With r2SCAN meta-GGA, we obtain for Tb2Ni2Sn [P4/mbm, tetragonal] a field gradient Vzz (Ni) of 8.03 ×10²¹ V/m², a field gradient's asymmetry (Ni) of 0.22, a quadrupole coupling size (Ni) of 31.5 MHz, a highest NQR line (Ni) of 15.9 MHz, a field gradient Vzz (Sn) of 9.71 ×10²¹ V/m² and a field gradient's asymmetry (Sn) of 0.00. Calculations on Li2SOH2 [Pmn2_1, orthorhombic] with WC (remark: doubtful: it relaxed to a cell whose proportions differ from the given one's by over 8%) yield a formation energy of -1.22 eV/atom. With r2SCAN+rVV10, we obtain for the (112) surface of CuAu-ordered InGaP2 [P-4m2, tetragonal] a surface energy of 0.91 J/m2. With r2SCAN+rVV10, we obtain for Zn0.5Ge0.3W0.2Ox glass (remark: a learned potential made the glass) a density of 5.50 g/cm³. Calculations on Sc3CoIr2 [Cmmm, orthorhombic] with r2SCAN meta-GGA yield a site moments (Co) of 1.29 μB. With r2SCAN meta-GGA, we obtain for ZrMnNiAl5 [I4mm, tetragonal] a field gradient Vzz (Zr) of 0.25 ×10²¹ V/m², a field gradient's asymmetry (Zr) of 0.00, a quadrupole coupling size (Zr) of 1.05 MHz, a highest NQR line (Zr) of 0.314 MHz, a field gradient Vzz (Mn) of -1.37 ×10²¹ V/m² and a field gradient's asymmetry (Mn) of 0.00. With r2SCAN meta-GGA, we obtain for Nb3SeS3 [P2_1/m, monoclinic] a bulk modulus of 90 GPa. With r2SCAN meta-GGA, we obtain for vimsite (calcium metaborate dihydrate) a mean Bader basin volume (Ca) of 12.1 Å³, a mean Bader basin volume (H) of 1.9 Å³, a mean Bader basin volume (B) of 1.2 Å³ and a mean Bader basin volume (O) of 13.9 Å³. Calculations on HfZrInC [P-3m1] with r2SCAN meta-GGA yield a formation energy of -0.82 eV/atom. Calculations on NaAg23S8F8 [P1] with HSE06 hybrid DFT yield a calculated band gap of 1.38 eV. With r2SCAN shifted to the HSE06 gap, we obtain for CuMgPt2O6 [Cmmm, orthorhombic] a refractive index at long wavelengths of 2.51, an electronic permittivity of 6.32, a refractive index at 589 nm of 2.68, a birefringence at long wavelengths of 0.103, a birefringence at 589 nm of 0.132 and an onset of direct absorption at 1 per μm of 2.68 eV. Calculations on Ta2Nb3Ni17TlSb2 [P4/mmm, tetragonal] with r2SCAN meta-GGA yield a bulk modulus of 103 GPa. With HSE06 hybrid DFT, we obtain for the (V(N) + Zr(Al)) complex in AlN (aluminium nitride) a binding energy (positive if they attract) (Fermi level at the valence band's top) of -1.51 eV, a binding energy (positive if they attract) (Fermi level at mid-gap) of -0.18 eV, a binding energy (positive if they attract) (Fermi level at the conduction band's bottom) of 3.33 eV and a binding energy (positive if they attract) (between neutral defects) of 2.57 eV. With r2SCAN meta-GGA, we obtain for Sc6Pd5Cu [Immm, orthorhombic] a mean Bader charge (Sc) of 1.58 e, a mean Bader charge (Pd) of -1.65 e and a mean Bader charge (Cu) of -1.24 e. Calculations on PtZn7Ni [Fmm2] with r2SCAN+rVV10 yield a density of states within about 0.2 eV of the Fermi level of 0.300 states/eV per atom. With r2SCAN meta-GGA, we obtain for Ca2CuGa2 [C2/m, monoclinic] an elastic constant (C11) of 71.2 GPa, an elastic constant (C12) of 40.2 GPa, an elastic constant (C13) of 35.0 GPa, an elastic constant (C22) of 92.8 GPa, an elastic constant (C23) of 32.9 GPa and an elastic constant (C33) of 89.0 GPa. Calculations on the (001) surface of NpAs [Fm-3m] (8.6 Å film) with DFT (PBEsol) yield a mean distance to the nearest neighbour of 2.814 Å, a distance between the film's outermost nuclei of 5.926 Å and a shortest distance between two atoms of 2.765 Å. Calculations on Nb5Mo4Fe [P4/mmm, tetragonal] with r2SCAN meta-GGA yield a nearest neighbours (Nb–Fe) of 2.73 Å and a nearest neighbours (Nb–Mo) of 2.76 Å. Calculations on Ni2AgCuAl6 [P3m1, trigonal] with r2SCAN meta-GGA yield a lattice constant a of 4.123 Å, a lattice constant c of 9.989 Å, a density of 5.089 g/cm³, a mean distance to the nearest neighbour of 2.411 Å, a shortest distance from Cu to its first shell of neighbours of 2.440 Å and a longest distance from Cu to its first shell of neighbours of 2.877 Å. With HSE06 hybrid DFT, we obtain for a random substitutional alloy of MgSi0.875Ge0.125P2 [I-42d, tetragonal] a calculated band gap of 2.00 eV. With r2SCAN+rVV10, we obtain for AgInAl4Se8 [C2, monoclinic] a bulk over shear modulus of 1.98, a longitudinal sound speed of 3.90 km/s, a transverse sound speed of 2.14 km/s, a mean sound speed of 2.39 km/s, a Debye temperature of 242 K and a minimum lattice thermal conductivity of 0.53 W/(m K). Calculations on monolayer phosphorene supported on niobium carbide (100) with r2SCAN+rVV10 yield a unrelaxed work of separation of 0.985 J/m², a spacing of 2.908 Å, a work function of the contact of 3.720 eV and a change of vacuum level on adding the sheet of 0.523 eV. With PET-OMAD-S (machine-learned potential), we obtain for Cd3Sn3Se4Te2 [C2/m, monoclinic] a shear modulus (Hill average) of 24.60 GPa, a Young's modulus (Hill average) of 64.34 GPa, a Poisson's ratio (Hill average) of 0.308, a longitudinal speed of sound in a polycrystal of 3.611 km/s, a transverse speed of sound in a polycrystal of 1.904 km/s and an elastic Debye temperature of 214.5 K. With r2SCAN meta-GGA, we obtain for Li2CdSb [Fm-3m, cubic] a calculated band gap of 0.00 eV. With optPBE-vdW, we obtain for In2Al4N5As [P3m1, trigonal] a calculated band gap of 0.00 eV. Calculations on Li2TiSiO5 [P4/nmm] with r2SCAN meta-GGA (remark: has imaginary modes; without LO-TO splitting) yield a highest zone-center phonon frequency of 1007 cm-1. Calculations on PtSO4 (platinum(II) sulfate) [Ibam, orthorhombic] with r2SCAN+rVV10 yield a bulk over shear modulus of 2.04, a longitudinal sound speed of 4.05 km/s, a transverse sound speed of 2.20 km/s, a mean sound speed of 2.46 km/s, a Debye temperature of 317 K and a minimum lattice thermal conductivity of 0.88 W/(m K). With DFT (PBEsol), we obtain for Ti2Ag [Cmmm, orthorhombic] a bulk modulus of 123 GPa. With MS-B86bl, we obtain for Cd(Al) in V-phase Sc2AlSi2 (1 out of 6) (remark: doubtful: it includes the strain energy of another functional's geometry) a substitution energy of 0.38 eV. Calculations on Fe2NiIr5 [I4/mmm, tetragonal] with r2SCAN meta-GGA yield a states at the Fermi level of 0.80 per eV per atom. With HSE06 hybrid DFT, we obtain for AgAl2S3I [Cm] (remark: doubtful) a hole mass (harmonic mean over directions) of 0.865 m_e. With PET-MAD-S 1.6 (machine-learned potential), we obtain for GaAl2B2N5 [Imm2, orthorhombic] an elastic Debye temperature of 1023 K.